Simulation summary

MoBe$_{22}$ [Fd$\bar{3}$m, #227]
functional: r2SCAN
remark: metallic, and in good metals electrons carry most of the heat
bulk over shear modulus: 0.84
longitudinal sound speed: 11.7 km/s
transverse sound speed: 7.95 km/s
mean sound speed: 8.67 km/s
Debye temperature: 1271 K
minimum lattice thermal conductivity: 3.7 W/(m K)

Ba3GaO4F [I4/mcm]
functional: r2SCAN
bulk over shear modulus: 2.10
longitudinal sound speed: 4.72 km/s
transverse sound speed: 2.55 km/s
mean sound speed: 2.85 km/s
Debye temperature: 329 K
minimum lattice thermal conductivity: 0.83 W/(m K)